| compound | symmetry | functional | conventional cell volume [Å³] | number of atoms in the cell |
|---|---|---|---|---|
| Sr4IrNiO8 | Cmmm | PBE+U | 397.9 | 28 |
| CaZrO3 | Cmcm | r2SCAN+rVV10 | 520.0 | 40 |